First-principles data

| crystal | space group | system | theory | remark | result |
|---|---|---|---|---|---|
| orthorhombic LiH2AsOF6 | Imma, No. 74 | neutral F vacancy (V_F) (site 1 of 2), relative to the pure elements, supercell of 44 atoms | OFR2 | doubtful: it includes the strain energy of another functional's geometry | defect formation energy 3.7 eV |
| rhombohedral Sb2Te2S | R-3m, No. 166 | temperature: 300 | Boltzmann equation in the hybrid HSE06+D3 | - | average κL at 300 K (HSE06, BTE) 2.06 W/m·K; lowest directional lattice thermal conductivity at 300 K from the Boltzmann transport equation with HSE06 1.11 W/m·K; anisotropy factor κ_lat(max)/κ_lat(min) at T = 300 K from the BTE with the HSE06 hybrid functional 2.28; mean relative phonon linewidth at 300 K (BTE, HSE06) 3.30 %; relative weight of the Wigner coherence term in κ_lat at 300 K (BTE with the HSE06 hybrid functional) 10.00 % |